- monoclinic zirconium(IV) oxide in P2<sub>1</sub>/c, monoclinic, La-Ga pair (La<sub>Zr</sub>–Ga<sub>Zr</sub>): DFT-r2SCAN metastable transition level ε(-1/-2) measured from the VBM 0.84 eV
- β-Ga2O3 in C2/m, N on O's site: PBE0 metastable transition level ε(+4/+3) measured from the VBM 1.46 eV, metastable transition level ε(+3/+2) measured from the VBM 1.25 eV